Computed values

1. Na3In3OsO8 in R-3m: DFT (r2SCAN) site-projected magnetic moment of Os 1.06 μB
2. Ca₅Zn₂In in I4/mcm: DFT (r2SCAN) site-projected magnetic moment of In 0.09 μB
3. Cs₃Li₂UCl₉ in P-3m1: r2SCAN+U site-projected magnetic moment of U 1.88 μB
4. NbCo₄Zn in F-43m: DFT (r2SCAN) site-projected magnetic moment of Nb -0.53 μB, site-projected magnetic moment of Co 1.63 μB, site-projected magnetic moment of Zn -0.03 μB
5. K₃CeU₃Se₈ in R-3m: r2SCAN+rVV10 site-projected magnetic moment of Ce 1.02 μB, site-projected magnetic moment of U 2.46 μB
6. CuOsF₆ in P-31c: DFT (r2SCAN) site-projected magnetic moment of Cu 0.43 μB, site-projected magnetic moment of Os 1.23 μB, site-projected magnetic moment of F 0.10 μB
7. NiRh₄CuGa₂ in P4/mmm: DFT (r2SCAN) site-projected magnetic moment of Ni 1.15 μB, site-projected magnetic moment of Rh 0.36 μB
8. FeGeIrO₆ in P-31c: r2SCAN+U site-projected magnetic moment of Fe 4.02 μB, site-projected magnetic moment of Ir -0.69 μB, site-projected magnetic moment of O -0.05 μB